First-principles data

MnFeB2 (Pmn21); DFT-r2SCAN; distance between nearest boron atoms 1.78 angstrom; minimum iron–boron bond distance d_min 2.15 angstrom; minimum manganese–boron bond distance d_min 2.16 angstrom
SSc5Se4 (Immm, orthorhombic); DFT-r2SCAN; spectral position of the reflectivity minimum 440 nm; reflectivity at the dip wavelength 4 %